Calculated properties

Ni6GeB2 (Immm, no. 71) was studied in r2SCAN meta-GGA, where its volume-normalised absorption cross-section of a small spherical particle in water over 400–700 nm equals 20 μm²/μm³ and its volume-normalised absorption cross-section of a small spherical particle in water over 700–1350 nm equals 5.0 μm²/μm³.